r2SCAN meta-GGA run on Sr₂BiIn₃O₈ (R3m) finished: mean net atomic charge of Sr from Bader analysis = 1.59 e, mean net atomic charge of Bi from Bader analysis = 1.77 e, mean net atomic charge of In from Bader analysis = 1.92 e, mean net atomic charge of O from Bader analysis = -1.34 e
r²SCAN+rVV10 run on ordered GeBr₀.₅Cl₁.₅ (C2/m) finished: mean net atomic charge of Ge from Bader analysis = 1.13 e, mean net atomic charge of Br from Bader analysis = -0.49 e, mean net atomic charge of Cl from Bader analysis = -0.59 e
r2SCAN meta-GGA run on Ti₃Nb₃Ge₂ (R32) finished: mean net atomic charge of Ti from Bader analysis = 0.99 e, mean net atomic charge of Nb from Bader analysis = 0.00 e, mean net atomic charge of Ge from Bader analysis = -1.49 e
r²SCAN+rVV10 run on CsTl2U3Se8 (Cm) finished: mean net atomic charge of Cs from Bader analysis = 0.82 e, mean net atomic charge of Tl from Bader analysis = 0.52 e, mean net atomic charge of U from Bader analysis = 1.99 e, mean net atomic charge of Se from Bader analysis = -0.98 e
r2SCAN meta-GGA run on In₃SnO₆ (R3̄) finished: mean net atomic charge of In from Bader analysis = 1.83 e, mean net atomic charge of Sn from Bader analysis = 2.43 e, mean net atomic charge of O from Bader analysis = -1.32 e
r2SCAN meta-GGA run on AgRuSbO6 (C2/c) finished: mean net atomic charge of Ag from Bader analysis = 1.12 e, mean net atomic charge of Ru from Bader analysis = 2.13 e, mean net atomic charge of Sb from Bader analysis = 3.02 e, mean net atomic charge of O from Bader analysis = -1.05 e
r2SCAN meta-GGA run on La₂Rh₄ZnGe₃ (P4̄m2) finished: mean net atomic charge of La from Bader analysis = 1.60 e, mean net atomic charge of Rh from Bader analysis = -0.83 e, mean net atomic charge of Zn from Bader analysis = 0.22 e, mean net atomic charge of Ge from Bader analysis = -0.04 e
r2SCAN meta-GGA run on HfFeC (P-62m) finished: mean net atomic charge of Hf from Bader analysis = 1.73 e, mean net atomic charge of Fe from Bader analysis = -0.03 e, mean net atomic charge of C from Bader analysis = -1.70 e
r²SCAN+rVV10 run on KHC4O4F2 (Pbcm) finished: mean net atomic charge of K from Bader analysis = 0.90 e, mean net atomic charge of H from Bader analysis = 0.65 e, mean net atomic charge of C from Bader analysis = 1.19 e, mean net atomic charge of O from Bader analysis = -1.25 e, mean net atomic charge of F from Bader analysis = -0.67 e
r²SCAN+rVV10 run on C₁₆H₁₂Ca₃N₂O₁₆ (P1̄) finished: mean net atomic charge of Ca from Bader analysis = 1.67 e, mean net atomic charge of C from Bader analysis = 0.79 e, mean net atomic charge of O from Bader analysis = -1.29 e, mean net atomic charge of N from Bader analysis = -1.35 e, mean net atomic charge of H from Bader analysis = 0.47 e
r²SCAN+rVV10 run on C10H10N2O6 (P21/c) finished: mean net atomic charge of C from Bader analysis = 0.70 e, mean net atomic charge of H from Bader analysis = 0.30 e, mean net atomic charge of O from Bader analysis = -1.21 e, mean net atomic charge of N from Bader analysis = -1.33 e
r2SCAN meta-GGA run on Hf₂PtAs (P2₁/m) finished: mean net atomic charge of Hf from Bader analysis = 1.72 e, mean net atomic charge of Pt from Bader analysis = -2.09 e, mean net atomic charge of As from Bader analysis = -1.36 e
r2SCAN meta-GGA run on MgPa₄O₁₀ (I4/m) finished: mean net atomic charge of Mg from Bader analysis = 1.80 e, mean net atomic charge of Pa from Bader analysis = 2.85 e, mean net atomic charge of O from Bader analysis = -1.32 e